Task: estimate the r2SCAN+rVV10 result for monoclinic LiLu2AgO4 in P2/m.
Answer: net moment per formula unit 0.00 μB

Task: estimate the r²SCAN result for orthorhombic ZnZrO3 in Pca2_1.
Answer: total magnetic moment 0.00 μB per formula unit

Q: What does HSE give for orthorhombic K3InP2 in Ibam?
A: The net magnetic moment is 0.00 μB/formula unit.

Task: estimate the r²SCAN result for orthorhombic Nb5Pt3 in Cmmm.
Answer: magnetic moment 0.00 μB per formula unit

Task: estimate the r2SCAN+rVV10 result for tetragonal BaTa6Re4As4 in P4/mmm.
Answer: total magnetic moment 0.00 μB per formula unit

Q: What does r²SCAN give for hexagonal YZrRe4 in P6_3mc?
A: The net magnetisation is 0.00 μB per formula unit.

Task: estimate the r²SCAN result for marcasite-type FeP2.
Answer: magnetic moment 0.00 μB per formula unit

Q: What does BEEF-vdW give for tetragonal V2FePt9 in P4/mmm (remark: other calculations of this phase find no net moment)?
A: The net magnetic moment is 6.67 μB per formula unit.